## Au$_4$PbSiP$_4$ in Amm2
PET-OMat-S (machine-learned potential) results
cell volume (Z = 2): 415.0 Å³
volume per atom: 20.75 Å³

## body-centered cubic Rb
DFT (PBEsol) results
cell volume: 172.4 Å³
number of atoms in the cell: 2

## RbInAsH in P6$_3$mc
DFT (r2SCAN) results
cell volume (Z = 2): 211.7 Å³
volume per atom: 26.46 Å³

## K$_2$CeYTe$_4$ in P2/m
r2SCAN+rVV10 results
cell volume: 290.8 Å³
number of formula units Z: 1
volume per atom: 36.35 Å³

## NaAlS2 in R3m
PET-OMat-S (machine-learned potential) results
cell volume (hexagonal axes, 12 atoms): 220.8 Å³

## cubic Laves phase MgZn$_2$
DFT (PBE) results
cell volume (24 atoms): 401.1 Å³

## Ti$_3$PtS$_8$ in P$\bar{3}$m1
r2SCAN+D3(BJ) results
cell volume: 229.5 Å³
number of atoms in the cell: 12

## Cs$_2$Ag$_3$InSe$_4$ in P4$_2$/nnm
r2SCAN+rVV10 results
cell volume: 563.2 Å³
number of formula units Z: 2

## LiH$_2$N in P4$_2$/ncm
vdW-DF-C09 results
cell volume: 112.9 Å³
number of atoms in the cell: 16

## MoFeO4 in P2/c
r2SCAN+U results
cell volume (12 atoms): 133.3 Å³
volume per atom: 11.11 Å³

## PaMnGe in Pnma
DFT (r2SCAN) results
cell volume (12 atoms): 227.8 Å³

## Sn6C5Ge in P3m1
DFT (LDA) results
cell volume (Z = 1): 206.1 Å³
volume per atom: 17.18 Å³